DFT results

[HSE06 + spin-orbit coupling] Zn0.4375Mg0.5625Se/MgS0.375Se0.625 on InP(001): electron barrier from the first layer into the second = 0.293 eV, hole barrier from the first layer into the second = 0.550 eV, calculated first layer's gap = 2.843 eV, calculated second layer's gap = 3.686 eV
[DFT-r2SCAN] ScMgAgSn in Pmmm: absorption of a small sphere in water (400 to 700 nm) = 17 μm²/μm³, absorption of a small sphere in water (700 to 1350 nm) = 7.2 μm²/μm³
[DFT-r2SCAN] AgGaAl in F-43m: shear modulus = 18 GPa, Young's modulus = 49 GPa
[r2SCAN + spin-orbit coupling] TiFe6P4 in P-6m2: orbital moments (spins along c, Ti) = -0.005 μB, orbital moments (spins along a, Ti) = -0.003 μB
[DFT-r2SCAN] Pt2TaGa in P63/mmc: plasma frequency = 2.79 eV, rms Fermi velocity = 2.78 ×10⁵ m/s, resistivity times mean free path = 22.5 ×10⁻¹⁶ Ω m², lowest plasma frequency = 2.35 eV, highest plasma frequency = 2.99 eV, resistivity times mean free path along best axis = 22.1 ×10⁻¹⁶ Ω m²
[r2SCAN+rVV10] Ia-3 Dy2O3(110) on Ia-3 Y2O3(110): work of separation = 3.09 J/m², shortest distance across = 2.24 Å, interface dipole = -0.103 eV
[DFT-HSE06] erbium(III) sulfide in P21/m (remark: 4f levels left out): calculated least direct gap = 1.96 eV [measured: Er2S3 (monoclinic, P21/m): band gap = 2.58 eV (single crystal)]
[DFT-HSE06] Ag3SbO4 in P4122, (100) surface plane, Ag termination above 2 O, from the bulk band edges: surface electron affinity = 5.1 eV